{"compound": "AlRuGa", "space_group": "Cmcm", "method": "DFT-HSE06", "cell volume (Z = 4) [Å³]": 164.9}
{"compound": "SrAlInSnO6", "space_group": "R3", "method": "r2SCAN+D3(BJ)-ATM", "cell volume V (hexagonal axes) [Å³]": 362.9, "number of atoms in the cell": 30, "volume per atom [Å³]": 12.10}
{"compound": "zinc-blende BP", "space_group": "F-43m", "method": "DFT-PBEsol", "unit cell volume [Å³]": 92.37, "number of atoms in the cell": 8}
{"compound": "Zn4SSeTe2", "space_group": "P3m1", "method": "Stillinger-Weber (force field)", "volume of the unit cell [Å³]": 199.4, "number of formula units Z": 1, "volume per atom [Å³]": 24.93}
{"compound": "BaTh2N3", "space_group": "P-3m1", "method": "DFT-r2SCAN", "conventional cell volume (Z = 1) [Å³]": 114.6}
{"compound": "BaNiTeO6", "space_group": "P312", "method": "r2SCAN+rVV10", "unit cell volume (9 atoms) [Å³]": 127.5}
{"compound": "Rh2VSn", "space_group": "I4/mmm", "method": "MACE-MPA-0 (a learned potential that was trained on PBE), at its own relaxed structure and not DFT's", "unit-cell volume (8 atoms) [Å³]": 121.0, "volume per atom [Å³]": 15.13}
{"compound": "CdN2", "space_group": "Pna2_1", "method": "vdW-DF-C09", "conventional cell volume [Å³]": 143.6, "number of atoms in the cell": 12, "volume per atom [Å³]": 11.97}
{"compound": "Ta2Re2S3Te5", "space_group": "P3m1", "method": "r2SCAN+rVV10", "remark": "doubtful", "volume of the unit cell (12 atoms) [Å³]": 281.0}
{"compound": "In3Al4AsBi6", "space_group": "R3m", "method": "DFT-PBEsol", "cell volume (hexagonal axes, 42 atoms) [Å³]": 1390}
{"compound": "TaRu2Cu", "space_group": "Fm-3m", "method": "PET-OMAD-S (machine-learned potential)", "conventional cell volume (16 atoms) [Å³]": 223.1, "volume per atom [Å³]": 13.94}
{"compound": "LuSc2InN4", "space_group": "I4/mmm", "method": "PET-OMAD-S (machine-learned potential)", "cell volume (Z = 2) [Å³]": 191.1}
{"compound": "LiSr2CuSb2", "space_group": "P-6m2", "method": "PET-MAD-S 1.6 (machine-learned potential)", "volume of the unit cell (6 atoms) [Å³]": 161.9}
{"compound": "MnAlOsO6", "space_group": "P-42_1m", "method": "DFT-r2SCAN", "cell volume V [Å³]": 174.2, "number of atoms in the cell": 18}
{"compound": "ZrHf2SiO8", "space_group": "P2", "method": "MS2", "unit cell volume [Å³]": 129.4, "number of formula units Z": 1}
{"compound": "HfSe2 (hafnium diselenide)", "space_group": "R-3m", "method": "DFT (LDA)", "unit cell volume (hexagonal axes) [Å³]": 216.1, "number of formula units Z": 3}
{"compound": "Pt (platinum)", "method": "GFN1-xTB (tight binding)", "unit cell volume [Å³]": 69.14, "number of atoms in the cell": 4}
{"compound": "Y3Zn4Al2", "space_group": "C2/m", "method": "PET-OMat-S (machine-learned potential)", "volume of the conventional unit cell [Å³]": 372.2, "number of formula units Z": 2, "volume per atom [Å³]": 20.68}
{"compound": "Y2Al", "space_group": "P6_3/mmc", "method": "DFT-r2SCAN", "cell volume [Å³]": 160.0, "number of atoms in the cell": 6}
{"compound": "ordered Hg0.25Zn0.75S", "space_group": "I-42m", "method": "DFT-r2SCAN", "unit cell volume (16 atoms) [Å³]": 335.7}
{"compound": "Ti3ZrC4", "space_group": "P-6m2", "method": "PET-MAD-S 1.6 (machine-learned potential)", "volume of the unit cell [Å³]": 86.33, "number of atoms in the cell": 8, "volume per atom [Å³]": 10.79}
{"compound": "BaAg2As2", "space_group": "P4/mmm", "method": "PET-MAD-S 1.6 (machine-learned potential)", "unit cell volume [Å³]": 118.6, "number of atoms in the cell": 5, "volume per atom [Å³]": 23.71}
{"compound": "MgW4AlC2", "space_group": "P-6m2", "method": "DFT-PBEsol", "conventional cell volume [Å³]": 108.3, "number of formula units Z": 1, "volume per atom [Å³]": 13.53}
{"compound": "ScRu3Au", "space_group": "Pbcm", "method": "DFT-r2SCAN", "unit cell volume (80 atoms) [Å³]": 1248}
{"compound": "Pd6AuSb", "space_group": "P-6m2", "method": "DFT-r2SCAN", "volume of the conventional unit cell (8 atoms) [Å³]": 126.9, "volume per atom [Å³]": 15.86}
{"compound": "Ti3CrN4", "space_group": "C2/m", "method": "SevenNet-0 (machine-learned potential)", "volume of the conventional unit cell [Å³]": 150.1, "number of formula units Z": 2}
{"compound": "RbInZrF6", "space_group": "P-31c", "method": "DFT-r2SCAN", "cell volume V (Z = 2) [Å³]": 330.3}
{"compound": "InCl (indium(I) chloride)", "space_group": "Cmcm", "method": "DFT-PBEsol", "cell volume (8 atoms) [Å³]": 220.6}
{"compound": "NaLiMnS2", "space_group": "Cm", "method": "r2SCAN+rVV10", "conventional cell volume (Z = 2) [Å³]": 186.1}
{"compound": "Cs2MnF5", "space_group": "P4/mmm", "method": "r2SCAN+U+rVV10", "unit cell volume (8 atoms) [Å³]": 167.8}
{"compound": "ZrSn2Se4Te2", "space_group": "P3m1", "method": "HSE06+D3(BJ)", "unit-cell volume (9 atoms) [Å³]": 233.2, "volume per atom [Å³]": 25.91}
{"compound": "famatinite Cu3SbS4", "space_group": "I-42m", "method": "DFT-r2SCAN", "unit cell volume (16 atoms) [Å³]": 309.7}